Y2GaAl (space group P4/mmm, #123) by r²SCAN => unit cell volume 92.16 Å³, number of formula units Z 1, volume per atom 23.04 Å³
ordered Ga0.5Al0.5Se (space group P-3m1, #164) by r2SCAN+D4 => volume of the conventional unit cell (8 atoms) 200.2 Å³
YCuS2 (space group P3m1, #156) by PBEsol => unit cell volume 77.95 Å³, number of formula units Z 1
Y3Se2 (space group R-3m, #166) by r2SCAN+rVV10 => volume of the unit cell (hexagonal axes) 393.6 Å³, number of formula units Z 3
NaLiI6O16 (space group P-4, #81) by AM05 => unit cell volume (24 atoms) 369.8 Å³
TlNaCdSnS4 (space group I-4, #82) by MS0 => volume of the unit cell 436.9 Å³, number of formula units Z 2, volume per atom 27.31 Å³
Ba2LaTaO6 (space group P4/mmm, #123) by r²SCAN => conventional cell volume (Z = 1) 167.3 Å³
η-carbide-type Ti4Ni2O by revPBE => volume of the conventional unit cell (112 atoms) 1482 Å³